Simulation summary

CaAgNi4 in I-4m2 by SevenNet-0 (machine-learned potential) -> unit cell volume (12 atoms) 171.1 Å³
In2Al2GaP3S3 in Pmm2 by PET-MAD-S 1.6 (machine-learned potential) -> unit cell volume 255.1 Å³, number of atoms in the cell 11
PbSi3C2Ge2 in Pm by GFN1-xTB (tight binding) -> unit cell volume 142.9 Å³, number of atoms in the cell 8
ScBa2NbO6 in P4/mmm by GGA-PBEsol -> unit cell volume (10 atoms) 139.0 Å³
CdAlGaTe4 in I-4 by PET-MAD-S 1.6 (machine-learned potential) -> unit cell volume 460.4 Å³, number of atoms in the cell 14
Nb2CrMn3Ru6 in C2/m by r²SCAN -> unit cell volume (Z = 2) 343.7 Å³
Li2NbSbO6 in R3 by GGA-PBE -> unit cell volume (hexagonal axes) 350.9 Å³, number of atoms in the cell 30
LiBa3Ir2O9 in P63/mmc by GGA-PBEsol -> unit cell volume (Z = 2) 401.1 Å³, volume per atom 13.37 Å³
CuS in F-43m by r²SCAN -> unit cell volume 137.8 Å³, number of formula units Z 4
TlOBr in Pmmn by r²SCAN+D3(BJ) -> unit cell volume (Z = 2) 138.4 Å³
SbAuPdSn in P3m1 by GGA-PBE -> unit cell volume 91.02 Å³, number of formula units Z 1
WPtS4 in P-6m2 by GFN1-xTB (tight binding) -> unit cell volume (Z = 1) 100.1 Å³
In2SnGeS4 in P2/m by SOGGA -> unit cell volume 169.5 Å³, number of atoms in the cell 8, volume per atom 21.19 Å³
Mn4OsGe in Cmmm by r²SCAN -> unit cell volume 166.8 Å³, number of formula units Z 2
Al3GaC2O2 in Fmm2 by SCAN+rVV10 -> unit cell volume (32 atoms) 362.5 Å³
GeAs2 in Pa-3 by GGA-PBEsol -> unit cell volume (Z = 4) 245.4 Å³
SrCu2O2 in I41/amd by HSE -> unit cell volume 296.0 Å³, number of atoms in the cell 20
Y2ZnGa3 in Pmm2 by r²SCAN -> unit cell volume (6 atoms) 121.6 Å³
RuMoSi4C6 in P3m1 by r²SCAN -> unit cell volume (Z = 1) 132.6 Å³, volume per atom 11.05 Å³
ZnSiO3 in R32 by SevenNet-l3i5 (machine-learned potential) -> unit cell volume (hexagonal axes, 30 atoms) 276.5 Å³
Ba2SbZnN in P4/mmm by GGA-PBEsol -> unit cell volume (5 atoms) 137.3 Å³
CuGa2Ge2P5 in C2 by r²SCAN -> unit cell volume (20 atoms) 391.2 Å³, volume per atom 19.56 Å³
HgMg2S2Se in R3m by r²SCAN -> unit cell volume (hexagonal axes) 447.1 Å³, number of formula units Z 3
CuZn2O3 in Cm by RPBE (remark: doubtful) -> unit cell volume (Z = 4) 304.9 Å³
HfZr2Ru3Ge2Si in Amm2 by r²SCAN -> unit cell volume (18 atoms) 290.3 Å³
BaHgS2 in R-3m by r²SCAN+rVV10 -> unit cell volume (hexagonal axes, 12 atoms) 457.9 Å³, volume per atom 38.16 Å³
KLiSi2O5 in P21 by r²SCAN+rVV10 -> unit cell volume (18 atoms) 230.2 Å³
K2LiCoH6 in Pnnm by r²SCAN+rVV10 -> unit cell volume (Z = 2) 244.8 Å³
Sn5SSe4 in C2/m by r²SCAN -> unit cell volume (20 atoms) 534.3 Å³, volume per atom 26.71 Å³
Si16O31 in P312 by r²SCAN+rVV10 -> unit cell volume 723.3 Å³, number of atoms in the cell 47
Hf3TiGa4Sb4 in I4mm by PET-OMat-S (machine-learned potential) -> unit cell volume 507.5 Å³, number of formula units Z 2
FeAm2SbO7 in Imma by r²SCAN+U -> unit cell volume 565.4 Å³, number of atoms in the cell 44